Task: estimate the r²SCAN+rVV10 result for the LaSeF(101̄0) [P6₃/mmc]/Ag₂ZnSiS₄(010) [Pc] interface.
Answer: interface separation energy 0.407 J m-2, shortest interfacial contact distance 2.03 Å and interface dipole potential step ΔV -0.934 eV

Task: estimate the r²SCAN+rVV10 result for the Na(100) [Im3̄m]/NbRu(101) [P4/mmm] interface.
Answer: interface separation energy 1.40 J m-2, shortest interfacial contact distance 2.79 Å and Φ(Na) − Φ(NbRu) -1.81 eV